HfZn<sub>2</sub> deposited on β-Ga<sub>2</sub>O<sub>3</sub>(001) by r2SCAN with HSE06 band edges (remark: this method failed its lab check) -> barrier height Φ<sub>Bn</sub> 0.01 eV, barrier height Φ<sub>Bp</sub> 4.18 eV
monolayer WSi2N4 on Cu(111) by r2SCAN+rVV10 with HSE06 band edges (remark: this method failed a lab check: a barrier's change between two contacts, against spectra) -> barrier height Φ<sub>Bn</sub> 1.258 eV, barrier height Φ<sub>Bp</sub> 1.436 eV
SrSi on 4H-SiC(0001) by r2SCAN with HSE06 band edges (remark: this method failed its lab check) -> barrier height Φ<sub>Bn</sub> 0.74 eV, barrier height Φ<sub>Bp</sub> 2.39 eV
TiSi(210)/SrP(10-10) by r2SCAN+rVV10 with HSE06 band edges (remark: this method failed a lab check: a barrier's change between two metals on one substrate) -> barrier height Φ<sub>Bn</sub> 0.21 eV, barrier height Φ<sub>Bp</sub> 0.92 eV